Computed values

HSE06 with spin-orbit coupling where it matters, at 300 K gives ZnCu$_{2}$SiSe$_{3}$S [Cm, No. 8] a hole density-of-states effective mass (HSE06) of 0.72 m_0.